| compound | space group | method | remark | volume of the conventional unit cell (Z = 2) [Å³] | volume per atom [Å³] |
|---|---|---|---|---|---|
| MnNi2 | P21/m, No. 11 | r2SCAN | doubtful: the cell isn't fully relaxed | 68.29 | 11.38 |